Calculated properties

Compound, Space group, Functional, Result
Cd₂Hg₂SeTe₃, Fmm2, optPBE-vdW, cell volume V 1133 Å³; number of formula units Z 4; volume per atom 35.40 Å³
Ga2BAs3, Cmc21, SevenNet-l3i5 (machine-learned potential), volume of the unit cell (Z = 4) 479.9 Å³
FeMnTlCl₆, P312, r2SCAN+U+rVV10, unit cell volume 244.1 Å³; number of formula units Z 1; volume per atom 27.12 Å³
MoCa₂O₄, I4/mmm, DFT-r2SCAN, volume of the unit cell 181.9 Å³; number of formula units Z 2
Cd₆STe₅, Cm, PET-OMat-S (machine-learned potential), cell volume 828.0 Å³; number of atoms in the cell 24
BiNbO4, I-4m2, SevenNet-l3i5 (machine-learned potential), conventional cell volume (Z = 2) 195.5 Å³
Al₂Ca₃O₆, I4/mmm, DFT-HSE06, volume of the unit cell (22 atoms) 252.4 Å³
MnCaC, P4/mmm, DFT-r2SCAN, unit cell volume 52.71 Å³; number of formula units Z 1
CrNb₅, Cmmm, r2SCAN+rVV10, unit cell volume 201.9 Å³; number of formula units Z 2
VNbN₂, Pmm2, MACE-MPA-0 (machine-learned potential), volume of the conventional unit cell 158.6 Å³; number of atoms in the cell 16
ScLiI₄, P2/m, PET-OMAD-S+D3(BJ) (machine-learned potential), volume of the conventional unit cell 181.7 Å³; number of formula units Z 1; volume per atom 30.28 Å³
Mg2Ir2SbAs, P-4m2, DFT-r2SCAN, conventional cell volume 113.2 Å³; number of atoms in the cell 6; volume per atom 18.86 Å³
GeAs2, Pbam, r2SCAN+D4, cell volume (Z = 8) 580.1 Å³; volume per atom 24.17 Å³
C10H6Br2AgI4N2, P-1, r2SCAN+D3(BJ), cell volume V (Z = 1) 456.9 Å³
NbTiSi₂, Cmmm, DFT-PBE, volume of the conventional unit cell 123.2 Å³; number of atoms in the cell 8
Ge9Si2C, P3m1, DFT-r2SCAN, cell volume (12 atoms) 246.3 Å³